Computed values

Calculations on monoclinic Ta2Rb3AsS11 (space group Cc, No. 9) with HSE06 yield a calculated bandgap energy of 2.78 eV. Measurements on it find an optical gap of 2.21 eV (powder, electronic absorption spectroscopy).
Calculations on tetragonal Zr4TiHfSi4 (space group P4/m, No. 83) with HSE06 yield a calculated bandgap energy of 0.00 eV.
With HSE06, we obtain for CsGaBr3 (space group P21/c) a calculated bandgap energy of 4.29 eV.
Calculations on trigonal AmCaLi6O6 (space group P-31c, No. 163) with r²SCAN yield a calculated bandgap energy of 0.74 eV.
With HSE06, we obtain for monoclinic MnBrF (space group P2_1/m, No. 11) a calculated bandgap energy of 4.64 eV.
With HSE06, we obtain for rhombohedral Au5Tl3S4 (space group R-3m, No. 166) a calculated bandgap energy of 0.89 eV.
Calculations on orthorhombic Li4Cs2Br3Cl3 (space group I222, No. 23) with r²SCAN yield a calculated bandgap energy of 5.66 eV.
With HSE06, we obtain for triclinic KB3S5 (space group P1, No. 1) a calculated bandgap energy of 3.58 eV.
With r²SCAN, we obtain for orthorhombic Al6Tl4TiHf (space group Pmm2, No. 25) a calculated bandgap energy of 0.00 eV.
With HSE06, we obtain for orthorhombic AlMgCsS3 (space group C222_1, No. 20) a calculated bandgap energy of 4.39 eV.
Calculations on cubic Cr4MnMgSe8 (space group F-43m, No. 216) with PBEsol yield a calculated bandgap energy of 0.53 eV.
With HSE06, we obtain for orthorhombic BiAg3 (space group Pmmn, No. 59) a calculated bandgap energy of 0.00 eV.
With HSE06, we obtain for monoclinic MoCa2O5 (space group C2, No. 5) (under 6 GPa) a calculated bandgap energy of 4.50 eV.
With DD-r2SCANH with spin-orbit coupling, we obtain for orthorhombic Hg3Cs2S4 (space group Ibam, No. 72) (r2SCAN+rVV10 optimized structure) a calculated bandgap energy of 3.51 eV. Measurements on it find a band gap of 2.81 eV (direct).
With HISS, we obtain for trigonal TlRbS (11-20) (space group P3m1, No. 156) (t_film = 8.6 Å) a calculated bandgap energy of 2.49 eV.
With PBEsol, we obtain for monoclinic SnRh4Y2Mg2Si3 (space group C2/m, No. 12) (P-1 ordering, 46% unlike pairs) a calculated bandgap energy of 0.00 eV.
Calculations on monoclinic Cs3Rb2O8 (space group C2/m, No. 12) with r2SCAN+rVV10 yield a calculated bandgap energy of 0.00 eV.
With HSE06, we obtain for monoclinic MnZnY2O6 (space group P2_1/c, No. 14) a calculated bandgap energy of 3.55 eV.
With HSE06, we obtain for tetragonal zinc tin phosphide (ZnSnP2) (space group P-4m2, No. 115) ((001) biaxial strain, ε = -0.8%) a calculated bandgap energy of 1.36 eV. Measurements on ZnSnP2 (chalcopyrite, I-42d) find a band gap of 1.45 eV (300 K, direct, undoped).
Calculations on Cu2SO3 (space group P21/c) (-1.6% biaxial strain in the (010) plane) with HSE06 yield a calculated bandgap energy of 3.29 eV.
Calculations on monoclinic strontium peroxide (SrO2) (space group C2/c, No. 15) with HSE06 yield a calculated bandgap energy of 5.06 eV.
With r2SCAN+rVV10, we obtain for tetragonal Cu4NiRh2 (space group I4/mmm, No. 139) a calculated bandgap energy of 0.00 eV.
With HSE06, we obtain for monoclinic Cu3Ag2Ir (space group P2/m, No. 10) a calculated bandgap energy of 0.00 eV.
With r²SCAN, we obtain for rhombohedral ZnRh2NiSc4 (space group R-3m, No. 166) a calculated bandgap energy of 0.00 eV.